Simulation summary

* Sb2(SO4)3 [P21/c]: r2SCAN meta-GGA electron DOS effective mass 2.8 mₑ, N_c at 300 K 1.2e+20 per cm³, energy of the next conduction band above the lowest one 0.00 eV, hole effective mass 3.6 mₑ, density of states effective mass of holes 6.9 mₑ, effective valence band density of states (300 K) 4.5e+20 per cm³
* Hf2VPd2Ni2As4 [Pm], Zn substituting for Pd (10-fold site), 1 in 6: vdW-DF2 density of states N(E) averaged over approximately E_F ± 0.4 eV 0.458 states/eV per atom, degree of spin polarisation around E_F 24.22 %, net spin magnetic moment per cell 4.59 μB, largest single-site spin moment (m_max) 1.469 μB
* Ba2CoB6O12 [R-3]: HSE06 hybrid DFT calculated band gap E_g 4.94 eV
* ScHfFe4 [F-43m]: r2SCAN meta-GGA 3d orbital population per Sc atom (occupied states) 2.0, normalized first moment of the occupied Sc 3d projected density of states about E_F -1.84 eV, 5d orbital population per Hf atom (occupied states) 3.2, normalized first moment of the occupied Hf 5d projected density of states about E_F -2.19 eV, 3d orbital population per Fe atom (occupied states) 6.8, normalized first moment of the occupied Fe 3d projected density of states about E_F -2.36 eV
* Ba2GeP2 [P21/c], phosphorus-site sulfur, Wyckoff 4e, fractional coordinates (0.24, 0.6, 0.66), defect formation energy minimized over allowed chemical potentials: r2SCAN+rVV10 with HSE06 band edges formation energy in the +1 charge state with the Fermi level at the valence band maximum 0.67 eV, formation energy in the -1 charge state with the Fermi level at the valence band maximum 2.16 eV
* ZnBeO2 [I-42d], (102) surface, ending in O over Zn2Be2O2: r2SCAN meta-GGA mean of the two principal surface stresses (tension positive) -0.6 N/m
* LuPtSn [P-62m]: r2SCAN meta-GGA wavelength of the reflectance dip 440 nm, reflectance at the dip 41 %
* GdAu [Cmcm]: r2SCAN meta-GGA largest atomic magnetic moment 7.14 μB, saturation magnetisation μ_0M_s 0.00 T, spin polarization ratio at the Fermi energy (absolute value) 0.00 %, min(E_non-FM) − E_FM -19 meV per magnetic atom